SevenNet-l3i5 (machine-learned potential) gives Zr5AgSb3 (P63/mcm) a unit-cell volume (18 atoms) of 390.6 Å³. vdW-DF-cx predicts that LaRuSbO6 (P312, no. 149) has a unit-cell volume of 126.7 Å³ and a number of atoms in the cell of 9. DFT-PBE gives PbSi2C3 (P3m1) a unit-cell volume of 78.73 Å³ and a number of formula units Z of 1. r²SCAN+rVV10 gives Bi3SbTe6 (R3m) a unit-cell volume (hexagonal axes) of 1037 Å³ and a number of atoms in the cell of 30. DFT-HSE06 gives CaWO4 (I41/a) a unit-cell volume of 315.8 Å³ and a number of formula units Z of 4. Stillinger-Weber (force field) gives Cd4S3Te (P-4m2, no. 115) a unit-cell volume of 215.1 Å³ and a number of formula units Z of 1. MACE-MPA-0 (machine-learned potential) predicts that MgBe2B2O6 (Pnnm, no. 58) has a unit-cell volume of 173.8 Å³, a number of atoms in the cell of 22 and a volume per atom of 7.898 Å³. DFT-r2SCAN predicts that enargite-type copper thiophosphate has a unit-cell volume of 274.2 Å³ and a number of atoms in the cell of 16.